Computed values

[AM05] Sn3Sb (I-42d): unit cell volume = 444.8 Å³, number of atoms in the cell = 16, volume per atom = 27.80 Å³
[r2SCAN meta-GGA] Ba2ZnO3 (Cmcm): unit cell volume = 435.4 Å³, number of atoms in the cell = 24
[r2SCAN meta-GGA] Na4AuI2Cl (P2/m): unit cell volume (Z = 1) = 231.7 Å³
[HSE06 hybrid DFT] BaAuAs (P63/mmc): unit cell volume (6 atoms) = 165.1 Å³
[vdW-DF2] NiAg (R-3m): unit cell volume (hexagonal axes, 6 atoms) = 95.84 Å³
[r2SCAN meta-GGA] Ni2Ga2Si (P-3m1): unit cell volume = 65.05 Å³, number of formula units Z = 1, volume per atom = 13.01 Å³
[r2SCAN meta-GGA] Li19Cu2Zn3Si8 (P-6m2): unit cell volume = 502.7 Å³, number of formula units Z = 1
[HSE06 hybrid DFT] CdZnPb2Sb4 (I-4): unit cell volume (16 atoms) = 556.1 Å³
[r2SCAN meta-GGA] RbAsF6 (R-3): unit cell volume (hexagonal axes, Z = 3) = 361.0 Å³
[r2SCAN meta-GGA] antifluorite Rb2O (Fm-3m): unit cell volume = 307.4 Å³, number of formula units Z = 4, volume per atom = 25.61 Å³
[PET-OMAD-S (machine-learned potential)] VPd (Pmma): unit cell volume (4 atoms) = 54.50 Å³
[GGA-PBEsol] FrAlGe (P4/nmm): unit cell volume (6 atoms) = 182.7 Å³